Calculated properties

trigonal Mo3Se2Te4 (space group P3m1, #156) by r²SCAN+D3(BJ) => cell volume V 219.7 Å³, number of atoms in the cell 9, volume per atom 24.41 Å³
orthorhombic HfTiGe2 (hafnium titanium germanide) (space group Cmmm, #65) by PET-OMAD-S (machine-learned potential) => cell volume V 135.7 Å³, number of formula units Z 2
hexagonal Sn2S (tin sulfide) (space group P63/mmc, #194) by DFT-PBEsol => cell volume V (6 atoms) 141.4 Å³
monoclinic Nd4Sm2O9 (neodymium samarium oxide) (space group C2/m, #12) by DFT (r2SCAN) => cell volume V (30 atoms) 467.1 Å³
trigonal intermetallic Mo2Al (space group P-3m1, #164) by DFT (r2SCAN) => cell volume V (3 atoms) 45.96 Å³, volume per atom 15.32 Å³
BaSrP4O12 (space group P2/m) by optB88-vdW => cell volume V 210.8 Å³, number of formula units Z 1, volume per atom 11.71 Å³
tetragonal ZnSnAs2 (zinc tin arsenide) (space group P-4m2, #115) by HSE12s => cell volume V (Z = 1) 101.8 Å³
orthorhombic intermetallic Mn2CoGa (space group Imm2, #44) by DFT (r2SCAN) => cell volume V (8 atoms) 104.8 Å³